| crystal | symmetry | theory | remark | result |
|---|---|---|---|---|
| GeP2 (germanium diphosphide) | #55 | DFT (r2SCAN) | - | cell volume (24 atoms) 543.4 Å³ |
| AsRhSe | #31 | DFT (PBEsol) | - | cell volume 107.4 Å³; number of formula units Z 2 |
| Cd4Mg4S7Se | #156 | PET-OMat-S+D3(BJ) (machine-learned potential) | - | cell volume 386.5 Å³; number of formula units Z 1; volume per atom 24.16 Å³ |
| Cl3InMg | #160 | DFT (r2SCAN) | - | cell volume (hexagonal axes) 371.4 Å³; number of atoms in the cell 15 |
| Hg3S2Se | #164 | DFT (PBE) | - | cell volume (6 atoms) 135.6 Å³ |
| Se4SnTa | #12 | r2SCAN+rVV10 | - | cell volume 300.5 Å³; number of atoms in the cell 12 |
| N8VZr7 | #164 | SevenNet-0 (machine-learned potential) | - | cell volume 196.4 Å³; number of formula units Z 1 |
| Ba2Sb2O7 | Cmcm | DFT (r2SCAN) | - | cell volume 662.7 Å³; number of atoms in the cell 44; volume per atom 15.06 Å³ |
| 2H-tungsten disulfide | - | r2SCAN+rVV10 | - | cell volume (6 atoms) 108.8 Å³ |
| L10 RhTi | - | RPBE | - | cell volume 30.62 Å³; number of atoms in the cell 2; volume per atom 15.31 Å³ |
| HgS2Zn | #26 | DFT (r2SCAN) | - | cell volume 180.4 Å³; number of formula units Z 2 |
| HfIr6Sc4Ti3 | #8 | DFT (r2SCAN) | - | cell volume 501.4 Å³; number of formula units Z 2 |
| CuAu-ordered Ga2SbAs | P-4m2 | DFT (PBEsol) | - | cell volume 103.1 Å³; number of formula units Z 1 |
| Pt2SnY | #194 | DFT (PBEsol) | - | cell volume (Z = 2) 157.8 Å³ |
| AuHf2O5 | P21/c | r2SCAN+U | - | cell volume (32 atoms) 430.1 Å³ |
| Si4P2S5 | P42/mcm | hybrid DFT (HSE06) | - | cell volume (44 atoms) 1711 Å³; volume per atom 38.89 Å³ |
| RuSi (ruthenium monosilicide) | #62 | DFT (PBEsol) | - | cell volume (Z = 4) 106.3 Å³; volume per atom 13.29 Å³ |
| Ir2Si2Sr | #69 | DFT (PBEsol) | doubtful: it relaxed to a cell whose proportions differ from the given one's by over 8% | cell volume (20 atoms) 348.9 Å³ |
| Mg2Zn4Se3Te3 | P3m1 | DFT (PBE) | - | cell volume 341.2 Å³; number of atoms in the cell 12; volume per atom 28.43 Å³ |
| Ni6GeSi5 | Pmm2 | SevenNet-l3i5 (machine-learned potential) | doubtful: it relaxed to a cell whose proportions differ from the given one's by over 8% | cell volume (Z = 1) 143.5 Å³ |
| SSbScTe2 | #160 | DFT (LDA) | - | cell volume (hexagonal axes, Z = 3) 393.0 Å³; volume per atom 26.20 Å³ |
| CdO2Zn | #156 | DFT (r2SCAN) | - | cell volume 55.65 Å³; number of formula units Z 1; volume per atom 13.91 Å³ |
| Ba6SSe3Te2 | C2/m | DFT (PBEsol) | - | cell volume 881.8 Å³; number of atoms in the cell 24 |
| Cs2CaGeCl6 | Fm-3m | vdW-DF3-opt2 | - | cell volume (Z = 4) 1205 Å³ |